Simulation summary

Task: estimate the r2SCAN result for Hf₃ZrC₄ in Pm-3m, cubic.
Answer: logarithmic mean energy of the phonons that couple in r2SCAN 39.3 meV and product of λ and the phonons' mean square energy in r2SCAN 503 meV²